DFT results

| Crystal | Symmetry | Functional | Splitting of the top two valence bands [eV] |
|---|---|---|---|
| AcAlF6 | R-3m | DFT-r2SCAN | 0.49 |
| CsPaOBr4 | C2/m | r2SCAN+rVV10 | 0.06 |
| Ge1 Hf1 Hg1 O5 | C2/c, No. 15 | DFT-r2SCAN | 0.00 |
| C1 O3 Sn1 | Pnma, No. 62 | DFT-r2SCAN | 0.00 |
| Na₂CdSnS₄ (sodium cadmium tin sulfide) | I4̄, No. 82 | r2SCAN+rVV10 | 0.31 |
| Na₂LiGaBr₄ (sodium lithium gallium bromide) | Imma, No. 74 | r2SCAN+rVV10 | 0.00 |
| CsTlThCl₆ (cesium thallium thorium chloride) | P3̄1c, No. 163 | r2SCAN+rVV10 | 0.21 |
| MgCd2F6 | P42/mnm | DFT-r2SCAN | 0.00 |